DFT results

Within LDA, a neutral Mg interstitial in Mg3MoO6 (R-3) (40-atom cell, from the pure elements) (remark: doubtful: it includes the strain energy of another functional's geometry) is found to have a defect formation energy of -0.8 eV. Within r2SCAN+U, MgNiP₄O₁₂ (C2/c, No. 15) is found to have a shear modulus of 46.6 GPa, a tensile modulus of 115 GPa, a ν of 0.23, a density ρ of 3.16 g/cm³, an incompressibility K of 68.7 GPa and a universal elastic anisotropy (AU) of 0.53. Zn₃B₇As₂N₇ (P3, No. 143) was studied in r²SCAN, where its atomic volume equals 19 Å³/atom. Within r2SCAN+rVV10, the C2/m TiO(201̄)/Fm3̄m Al(100) interface, fit 2 is found to have a work of separation of 2.32 J/m^2, a minimum interfacial distance of 2.50 Å and a contact potential difference of -1.32 eV.